- MnCoZn$_{2}$ (P4/mmm): r2SCAN-L DOS near E$_{F}$ (about ±0.4 eV) 0.582 states/eV per atom, spin polarization near the Fermi level -49.31 %, maximum spin magnetic moment on a single atom 3.307 μB
- Ge$_{2}$Po$_{2}$TeS (P$\bar{1}$), 2 + 2 superlattice: rev-vdW-DF2 DOS near E$_{F}$ (about ±0.4 eV) 0.378 states/eV per atom
- In$_{5}$Ga$_{2}$Sn$_{4}$ (C2/m): DFT (LDA) DOS near E$_{F}$ (about ±0.4 eV) 0.472 states/eV per atom
- Mg$_{3}$Y$_{2}$Lu$_{2}$Co$_{2}$ (P2/m): hybrid DFT (HSE06) DOS near E$_{F}$ (about ±0.4 eV) 0.568 states/eV per atom
- ordered HfSe$_{1.5}$Te$_{0.5}$ (C2/m): optB88-vdW DOS near E$_{F}$ (about ±0.4 eV) 0.149 states/eV per atom
- Zr$_{4}$V$_{8}$W$_{4}$C$_{5}$N$_{3}$ (Fmm2): OFR2 DOS near E$_{F}$ (about ±0.4 eV) 0.472 states/eV per atom
- Ta$_{2}$WFe (P4/mmm), spins alternating (001) planes: BLYP+SOC DOS near E$_{F}$ (about ±0.4 eV) 0.716 states/eV per atom, maximum spin magnetic moment on a single atom 0.762 μB, maximum magnitude of the site-projected orbital moment 0.038 μB
- SrCuCrAs2 (F222): hybrid DFT (HSE06) DOS near E$_{F}$ (about ±0.4 eV) 0.286 states/eV per atom, spin polarization near the Fermi level 78.37 %, maximum spin magnetic moment on a single atom 3.464 μB